Simulation summary

Lu2O2Se (lutetium oxyselenide) (space group P-3m1, #164), temperature: 300 / r²SCAN+rVV10 / lattice thermal conductivity along the most conductive direction at 300 K (BTE, r2SCAN): 18.37 W/(m·K) / r2SCAN-BTE orientationally averaged lattice thermal conductivity at 300 K in the isotopically pure limit: 16.42 W/(m·K) / proportion of heat-carrying phonon scattering due to four-phonon interactions in an r2SCAN BTE calculation at 300 K: 5.9 % / phonon mean free path at which the normalized cumulative κL reaches 0.5 (BTE with r2SCAN, T = 300 K): 42.6 nm / phononic thermal conductivity κph parallel to the crystallographic a axis at 300 K from the BTE at the r2SCAN level: 18.37 W/(m·K) / component of the lattice thermal conductivity tensor along b at 300 K (DFT-r2SCAN, BTE): 18.37 W/(m·K)
Pb4SnSe2Te3 (space group Cm), (010) surface, 6.7 Å film / PBEsol / surface IP: 4.45 eV
K3Pu2O7 (space group Cmc21, #36) / r²SCAN+U / total spin magnetic moment with spin-orbit coupling: 0.93 μB per formula unit
A-site-ordered perovskite NdCu3Fe4O12 / r²SCAN+U (remark: 4f levels left out) / energy above the ground-state hull: 0.0 meV/atom / mass per unit volume: 6.15 g/cm3 / total magnetic moment without the 4f contribution: 0.00 μB per formula unit
K2CaZnF6 (space group Fm-3m, #225) / PBEsol / formation energy: -3.00 eV atom⁻¹
BaMg5As4 (space group P-3m1), As vacancy, site 2d at 1/3 2/3 0.39 / r²SCAN with HSE06 band edges (remark: further charges may be stable) / zero-phonon line for electron capture in charge state +2: 1.06 eV / reorganisation energy λ for electron capture by a centre of charge +2: 0.43 eV / ⟨ħω⟩ (e⁻ capture, initial q = +2): 24 meV / Huang–Rhys factor (lower bound) for electron capture in the +2 charge state: 17.8 / classical energy barrier to non-radiative electron capture by the defect in charge state +2: 0.23 eV / free-to-bound emission peak (radiative electron capture, initial q = +2): 0.63 eV
P-doped SiO2 glass (23 cation % P) / r²SCAN+rVV10 (remark: a learned potential made the glass) / mass density ρm: 2.361 g/cm3 / Young's modulus: 63.271 GPa / average cation coordination number: 4.031 / mean bond length: 1.603 Å / formation energy E_f: -2.782 eV atom⁻¹
Hf2C (space group Fd-3m) / r2SCAN (remark: metallic, and in good metals electrons carry most of the heat) / electronic thermal conductivity from the Wiedemann–Franz law at 300 K: 24 W/(m·K) / bulk-to-shear modulus ratio: 1.95 / longitudinal elastic wave velocity (vl): 4.55 km/s / transverse sound velocity: 2.51 km/s / average elastic wave velocity vm: 2.80 km/s / Debye temperature TD: 328 K / minimum lattice thermal conductivity κ_min: 0.82 W/(m·K)
ZrTi4VN6 (space group P3m1, #156) / optPBE-vdW / formation energy: -1.71 eV atom⁻¹
Cu2O3 (space group Fdd2) / r²SCAN shifted to the HSE06 gap / long-wavelength limit of the optical refractive index n∞: 3.28 / high-frequency dielectric constant ε∞: 10.8 / index of refraction n for 589 nm light: 4.08 / static electronic birefringence: 0.419 / birefringence value (Δn) at λ = 589 nm: 0.495 / direct optical absorption onset E_onset at 1 μm⁻¹: 1.56 eV
Y12Cu6In (space group Im-3, #204) / r2SCAN / unscreened Drude plasma frequency ħω_p: 1.54 eV / lowest volume plasmon energy Ep: 6.76 eV / plasmonic figure of merit −ε′/ε″ at 633 nm: 0.17 / solar absorptance αs (opaque): 43 % / luminous transmittance of a 10 nm thick film: 30 % / average imaginary part of the interband relative permittivity (800–2500 nm): 41
Pt7Cu2 (space group P-31m, #162), Mn_Cu center, 1 in every 6 substituted / r2SCAN / density of states within about 0.4 eV of the Fermi energy: 0.950 states/eV per atom / spin polarization near the Fermi level: 2.95 % / net spin magnetization integrated over the cell: 4.969 μ_B / maximum local spin moment: 4.172 μ_B